DFT results

With r²SCAN, we obtain for Ca2Au15Sn2 [No. 166] a magnetic moment per formula unit of 0.00 μB.
Calculations on β-lead monoxide with rev-vdW-DF2 yield a magnetic moment per formula unit of 0.00 μB.
With r²SCAN, we obtain for Ac2SbTe [R-3m] a magnetic moment per formula unit of 0.00 μB.
Calculations on SrLa7Ti8Sb8O48 [No. 5] with r2SCANh (remark: the magnetic order is undecided) yield a magnetic moment per formula unit of 1.00 μB.